{"formula": "glassy Si0.91O0.09 (mass density 2.122 g cm⁻³)", "xc": "r2SCAN+rVV10", "remark": "a learned potential made the glass", "vibrational entropy at 300 K [k_B per atom]": 2.49, "zero-point energy [meV/atom]": 61.1}
{"formula": "glassy Hf-Zr-O (cation ratio Hf:Zr = 88:12)", "xc": "r2SCAN+rVV10", "remark": "a learned potential made the glass", "vibrational entropy at 300 K [k_B per atom]": 2.42, "zero-point energy [meV/atom]": 67.6}
{"formula": "amorphous B63Ca37 oxide", "xc": "r2SCAN+rVV10", "remark": "a learned potential made the glass", "vibrational entropy at 300 K [k_B per atom]": 1.85, "zero-point energy [meV/atom]": 106}
{"formula": "glassy Te0.31Ge0.29Si0.24Se0.16", "xc": "r2SCAN+rVV10", "remark": "a learned potential made the glass", "vibrational entropy at 300 K [k_B per atom]": 4.55, "zero-point energy [meV/atom]": 32.3}
{"formula": "glassy Hf0.64Al0.36Ox", "xc": "r2SCAN+rVV10", "remark": "a learned potential made the glass", "vibrational entropy at 300 K [k_B per atom]": 2.18, "zero-point energy [meV/atom]": 75.0}
{"formula": "glassy Se0.64Ge0.24Ga0.12", "xc": "r2SCAN+rVV10", "remark": "a learned potential made the glass", "vibrational entropy at 300 K [k_B per atom]": 4.69, "zero-point energy [meV/atom]": 28.5}
{"formula": "amorphous Ge39As22Te39", "xc": "r2SCAN+rVV10", "remark": "a learned potential made the glass", "vibrational entropy at 300 K [k_B per atom]": 5.16, "zero-point energy [meV/atom]": 23.7}
{"formula": "glassy Ge0.44Se0.28Te0.28", "xc": "r2SCAN+rVV10", "remark": "a learned potential made the glass", "vibrational entropy at 300 K [k_B per atom]": 5.18, "zero-point energy [meV/atom]": 23.5}
{"formula": "glassy hafnium lutetium oxynitride (Hf0.83Lu0.17O0.766N0.766)", "xc": "r2SCAN+rVV10", "remark": "a learned potential made the glass", "vibrational entropy at 300 K [k_B per atom]": 2.60, "zero-point energy [meV/atom]": 65.7}
{"formula": "melt-quenched amorphous Ta0.71Ni0.18Ti0.11", "xc": "r2SCAN meta-GGA", "remark": "a learned potential made the glass", "vibrational entropy at 300 K [k_B per atom]": 4.57, "zero-point energy [meV/atom]": 26.3}
{"formula": "glassy Ti0.61Hf0.31Pb0.08Ox", "xc": "r2SCAN+rVV10", "remark": "a learned potential made the glass", "vibrational entropy at 300 K [k_B per atom]": 2.30, "zero-point energy [meV/atom]": 70.6}
{"formula": "glassy Se0.73Si0.15Ge0.12", "xc": "r2SCAN+rVV10", "remark": "a learned potential made the glass", "vibrational entropy at 300 K [k_B per atom]": 4.57, "zero-point energy [meV/atom]": 33.2}
{"formula": "glassy indium gallium tin oxide (In0.78Ga0.17Sn0.05O1.525)", "xc": "r2SCAN+rVV10", "remark": "a learned potential made the glass", "vibrational entropy at 300 K [k_B per atom]": 2.63, "zero-point energy [meV/atom]": 62.0}
{"formula": "glassy Ga0.52Ge0.28W0.2Ox", "xc": "r2SCAN+rVV10", "remark": "a learned potential made the glass; the cells have voids", "vibrational entropy at 300 K [k_B per atom]": 2.42, "zero-point energy [meV/atom]": 74.9}
{"formula": "glassy Si0.56Al0.36Mg0.08Ox", "xc": "r2SCAN+rVV10", "remark": "a learned potential made the glass", "vibrational entropy at 300 K [k_B per atom]": 1.70, "zero-point energy [meV/atom]": 98.0}
{"formula": "glassy aluminum silicon barium oxynitride (Al0.74Si0.18Ba0.08O0.874N0.45)", "xc": "r2SCAN+rVV10", "remark": "a learned potential made the glass", "vibrational entropy at 300 K [k_B per atom]": 1.68, "zero-point energy [meV/atom]": 92.2}
{"formula": "glassy Si0.4Al0.3P0.3Ox", "xc": "r2SCAN+rVV10", "remark": "a learned potential made the glass", "vibrational entropy at 300 K [k_B per atom]": 1.73, "zero-point energy [meV/atom]": 103}
{"formula": "amorphous Ta74Te26 oxide", "xc": "r2SCAN+rVV10", "remark": "a learned potential made the glass", "vibrational entropy at 300 K [k_B per atom]": 2.54, "zero-point energy [meV/atom]": 69.5}
{"formula": "melt-quenched amorphous Fe0.8B0.12Ge0.08", "xc": "r2SCAN meta-GGA", "remark": "a learned potential made the glass", "vibrational entropy at 300 K [k_B per atom]": 3.25, "zero-point energy [meV/atom]": 43.8}
{"formula": "amorphous Co75Ti14B11", "xc": "r2SCAN meta-GGA", "remark": "a learned potential made the glass", "vibrational entropy at 300 K [k_B per atom]": 3.30, "zero-point energy [meV/atom]": 42.6}
{"formula": "glassy S0.72As0.19Ge0.09", "xc": "r2SCAN+rVV10", "remark": "a learned potential made the glass", "vibrational entropy at 300 K [k_B per atom]": 3.93, "zero-point energy [meV/atom]": 40.6}
{"formula": "amorphous Ge24Ag9Te67", "xc": "r2SCAN+rVV10", "remark": "a learned potential made the glass", "vibrational entropy at 300 K [k_B per atom]": 5.82, "zero-point energy [meV/atom]": 18.7}
{"formula": "glassy ZrTiOx (Zr:Ti = 67:33)", "xc": "r2SCAN+rVV10", "remark": "a learned potential made the glass", "vibrational entropy at 300 K [k_B per atom]": 2.16, "zero-point energy [meV/atom]": 70.7}
{"formula": "amorphous Ti62Nb23La10Zr5 oxide", "xc": "r2SCAN+rVV10", "remark": "a learned potential made the glass", "vibrational entropy at 300 K [k_B per atom]": 2.21, "zero-point energy [meV/atom]": 72.0}